With r2SCAN broken-symmetry total energies, we obtain for the NV⁻ center with Ge at the cap site in 3C-SiC containing 1.8% ¹³C and 1.6% ²⁹Si under (+1, +1, 0)% strain an energy of the S = 0 state relative to the S = 1 state of 0.17 eV.